CaCO3 (P21, monoclinic); r2SCAN; electron effective mass for density of states calculations 2.8 mₑ; effective conduction band density of states (300 K) 1.1e+20 cm⁻³; energy offset of the second conduction band from the first 0.42 eV; effective mass (holes) 3.9 mₑ; hole density-of-states effective mass 6.0 mₑ; effective density of states at the valence band edge at room temperature 3.7e+20 cm⁻³
Cs3AsS4 (Pnma, orthorhombic), Mo on the As site (Mo_As); r²SCAN+rVV10 with HSE06 band edges; unpaired-electron count n_unp at a net charge of +1 0.00; unpaired-electron count n_unp at a net charge of 0 1; unpaired-electron count n_unp at a net charge of -1 2
Be2TeSe (I-42d, tetragonal), Be monovacancy (V_Be); r²SCAN with HSE06 band edges (remark: further charges may be stable); zero-phonon line for electron capture in charge state -1 1.52 eV; relaxation energy for electron capture in charge state -1 0.21 eV; average phonon energy for electron capture in charge state -1 48 meV; lower limit of the Huang-Rhys parameter for electron capture at q = -1 4.4; classical barrier height E_b for radiationless electron capture at defect charge -1 1.98 eV; PL peak position for radiative electron capture by the -1 charge state 1.30 eV
ZnCu2Mg6 (Immm, orthorhombic); r2SCAN; mean atoms-in-molecules (AIM) charge on Mg 1.37 e; mean atoms-in-molecules (AIM) charge on Cu -2.82 e; mean atoms-in-molecules (AIM) charge on Zn -2.60 e
Ni3Pt (I4/mmm, tetragonal); r2SCAN; mean density of states in a window of roughly ±0.4 eV centred on E_F 1.114 states/eV per atom; spin polarization near E_F -75.35 %; largest local spin magnetic moment μ_spin 0.867 Bohr magnetons
ErAgTe2 (P-421m); r²SCAN+rVV10 (remark: 4f levels left out); distance to the convex hull 0.0 meV per atom; density ρ 7.71 g cm⁻³; E_form (SOC) -1.047 eV atom⁻¹; vs measured: density 7.6 g/cm³ (tetragonal, AgGdTe2 type, single crystal, X-ray)
Ga8Ir3Tb3 (Immm, orthorhombic); r2SCAN; mean interband ε″ (800–2500 nm) 31
SnP2Se3S3 (R3, rhombohedral), CB electrons; r²SCAN with spin–orbit coupling (remark: The undoped crystal's own electrons and holes change the coefficient by 10 μV/K or more up to 10¹⁸ per cm³ at 900 K, and the second set's often at heavier doping and lower temperature too. Those values hang on the gap, and on giving electrons and holes the same relaxation time. r2SCAN usually makes a gap too narrow. HSE06 gives these bands a gap of 1.51 eV); peak τ-scaled power factor σS²/τ at room temperature 12 ×10¹⁰ W/(m K² s); peak τ-scaled power factor σS²/τ at 600 K 23 ×10¹⁰ W/(m K² s); peak τ-scaled power factor σS²/τ at 900 K 27 ×10¹⁰ W/(m K² s)
Cd2SeTe (110) with an Ag overlayer; r²SCAN with HSE06 band edges (remark: this method failed a lab check: a barrier's change between two contacts on one III–V crystal; this method failed a lab check: a barrier's change between two nitrides or other such compounds on Si or Ge); electron injection barrier 0.0871 eV; hole injection barrier 1.01 eV
AgBC4PN3 (R3m, rhombohedral), +2.4% uniaxial strain along [11-20]; r2SCAN; V/N 20.3 Å³ per atom
TiTaS4 (C2/m); r²SCAN+rVV10; V/N 19.4 Å³ per atom
Ga4NiCo2Mn (R-3m, rhombohedral); r2SCAN; avg. spin mag. moment per Mn (own + induced) 3.4 Bohr magnetons; avg. spin mag. moment per Co (own + induced) 1.1 Bohr magnetons
MoGeSi (P4/nmm, tetragonal); r2SCAN; average volume of molybdenum atoms by Bader partitioning 15.1 Å^3; average volume of germanium atoms by Bader partitioning 16.6 Å^3; average volume of silicon atoms by Bader partitioning 13.3 Å^3
metamunirite (VNaO3); r2SCAN; E_f -2.49 eV atom⁻¹; vs measured: VNaO3 (monoclinic, C2/c): formation enthalpy -1147 kJ/mol (298 K)
In3AgBa6 (P21/m, monoclinic); r2SCAN; unscreened plasma frequency 1.53 eV; RMS Fermi velocity 2.35 ×10⁵ m/s; product of electrical resistivity ρ and carrier mean free path λ 53.3 ×10⁻¹⁶ Ω m²; lowest free-carrier plasma energy 1.19 eV; plasma frequency along the direction where it is highest 1.68 eV; ρλ along the most favorable axis 45.2 ×10⁻¹⁶ Ω m²
C9H10N4S2 (P-1, triclinic); r²SCAN+rVV10; hole eff. mass (14° from bc-plane normal) 1.8 mₑ; hole mass m_h at 2° off the b-axis 7.5 mₑ; out-of-plane hole effective mass (⊥ ab) 41 mₑ